First-principles data

crystal, symmetry, functional, computed bandgap energy [eV]
tetragonal Cd3BeTe4, "I-42m, tetragonal", HSE06, 1.99